r2SCAN run on KFePt3O8 (Cm) finished: 3p-projected electron count per K site in the occupied bands = 6.0, centroid of the occupied K 3p PDOS (E_VBM = 0) = -13.22 eV, 3d-projected electron count per Fe site in the occupied bands = 5.7, centroid of the occupied Fe 3d PDOS (E_VBM = 0) = -4.33 eV, 5d-projected electron count per Pt site in the occupied bands = 7.6, centroid of the occupied Pt 5d PDOS (E_VBM = 0) = -4.17 eV